First-principles data

Within r²SCAN+rVV10, amorphous SiAlOxNy (Si:Al = 53:47, O:N = 50:50) (remark: a learned potential made the glass) is found to have a Cahill-Pohl minimum thermal conductivity at 300 K of 1.5 W/(m K), a Cahill-Pohl minimum thermal conductivity at high temperature of 2.0 W/(m K), a longitudinal speed of sound of 8.59 km/s and a transverse speed of sound of 4.85 km/s.
Within hybrid DFT (HSE06), tetragonal MnCoCd₂ intermetallic in #123 (remark: doubtful) is found to have a formation energy of 0.04 eV/atom.
Within DFT (r2SCAN), tetragonal TmFePt₆ intermetallic in #123 (remark: 4f moments left out) is found to have a net magnetic moment of 0.64 μB/atom.
Within DFT (r2SCAN), Pd2Pt6Ga in P42/mnm is found to have a formation energy of -0.23 eV/atom.